crystal  symmetry  theory  magnetic moment [μB/formula unit]
IrSiZr  No. 62  DFT-r2SCAN  0.00